Calculated properties

- Zr4C2NO (R-3m): SG4 density of states within about 0.2 eV of the Fermi energy 0.326 states/eV per atom
- Ti4PdZnGa10 (Pmmm): r2SCAN meta-GGA V/N 15 Å³ per atom
- germanium(110)/copper gallium diselenide (110) junction: r2SCAN+rVV10 work of separation (WoS) 1.61 J m⁻², minimum interfacial distance 2.30 Å, interface dipole Δ 0.0405 eV
- ZrTa(PO4)3 (R3c): r2SCAN meta-GGA bulk modulus B0 97 GPa